First-principles data

## BiSbTe3, sheet, biaxial strain ε_∥ = -0.75%
DFT (PBEsol) results
mean NN distance: 3.018 Å
out-of-plane distance between the outermost atoms: 7.527 Å
shortest center-to-vertex distance in the Sb coordination polyhedron: 2.958 Å
largest Sb–ligand distance in the first coordination shell: 3.172 Å

## thallium gallium diselenide (I4/mcm)
HSE06 hybrid DFT results
calculated direct band gap: 1.03 eV

## rock-salt MgSe (Fm-3m), at 6 GPa
PW91 results
volume: 19.2 A^3/atom

## RbLi3TiS4 (R3m)
the Bethe-Salpeter equation (on r2SCAN's bands) results
E_b^BSE (lowest singlet exciton): 1.812 eV
first bright exciton energy above S_1: 195 meV
total oscillator strength density of the lowest-lying bright exciton: 0.21 per nm³
oscillator strength of the first bright exciton along its strongest polarization direction: 0.6 per nm³
E(S_1) − E(T_1): 208.7 meV